Simulation summary

Within r2SCAN, triclinic Ba₄Fe₄O₁₁ in P1 is found to have a total magnetic moment of 0.00 μB per formula unit.
Within r2SCAN, CsCl-type PdCu is found to have a net moment per formula unit of 0.00 μB.
Within r2SCAN, ScSbO4 in P2/c is found to have a total magnetic moment per formula unit of 0.00 μB.
Within PBE, tetragonal Co₂Cu₂Al in I4/mmm (remark: another spin order may be lower) is found to have a total magnetic moment of 1.36 μB per formula unit.
Within r2SCAN, Sr2Ag2NiO2Se2 in I4/mmm (remark: other calculations of this phase find no net moment) is found to have a net magnetic moment of 1.72 μB/formula unit.
Within r²SCAN+rVV10, triclinic K₈HC₁₅O(OH)₇ in P1̄ is found to have a magnetic moment of 0.00 μB per formula unit.
Within r2SCAN, rhombohedral Zn₃MoO₆ in R3 is found to have a magnetic moment of 0.00 μB/formula unit.
FeMoS4Cl in P4/nmm was studied in sX-LDA, where its magnetic moment equals 0.00 μB/formula unit.